At the optB88-vdW level, WMoSe4 [P-6m2, No. 187] shows a unit cell volume (6 atoms) of 129.1 Å³.
According to r2SCAN, CaCd2TeO6 [P21/c] has a unit cell volume of 254.6 Å³ and a number of atoms in the cell of 20.
According to r2SCAN, LiMo3Se3 (lithium molybdenum selenide) [Pmna, No. 53] has a cell volume (Z = 4) of 617.4 Å³.
According to vdW-DF3-opt1, LaCuAuGa2 [I-4m2, No. 119] has a unit-cell volume of 193.8 Å³ and a number of formula units Z of 2.
At the SevenNet-l3i5 (machine-learned potential) level, Pb2HfNbO6 [P4/mmm, No. 123] shows a unit cell volume (10 atoms) of 141.7 Å³.
At the PET-OMat-S+D3(BJ) (machine-learned potential) level, Al4TeSe2S [P3m1, No. 156] shows a unit cell volume (8 atoms) of 200.9 Å³.
According to rVV10, Sn2O3 (ditin trioxide) [C2/m, No. 12] has a conventional cell volume (Z = 4) of 321.5 Å³.
According to vdW-DF3-opt2, NbTa2 [Fd-3m, No. 227] has a cell volume V of 447.0 Å³ and a number of atoms in the cell of 24.